DFT results

MnCo5 in P-62m was studied in r2SCAN, where its magnetisation μ_0M equals 2.16 T and its spin polarisation P(E_F) equals -60 %.

Within r2SCAN, ordered FeTe1.5Se0.5 in Pm is found to have a magnetisation μ_0M of 0.001 T and a spin polarisation P(E_F) of -1 %.

Within r2SCAN, CrFe3Pd6 in P21/m is found to have a magnetisation μ_0M of 0.92 T and a spin polarisation P(E_F) of -48 %.

Within r2SCAN+U, Fr2CeAgCl6 in Fm-3m is found to have a magnetisation μ_0M of 0.035 T.